Calculated properties

Formula & Symmetry & Functional & Reflectance (450 nm) [%] & Reflectance (550 nm) [%] & Reflectance (633 nm) [%] & Reflectance (650 nm) [%] \\
\hline
Ti6O & P-31c, no. 163 & r2SCAN & 56 & 57 & 56 & 56 \\
MgCu6In & Amm2, no. 38 & r2SCAN & 49 & 70 & 87 & 88 \\
Mg2IrSn & P63/mmc & r2SCAN & 40 & 47 & 52 & 53 \\
HoRh2Ge2 & I4/mmm, no. 139 & r2SCAN & 44 & 51 & 53 & 54 \\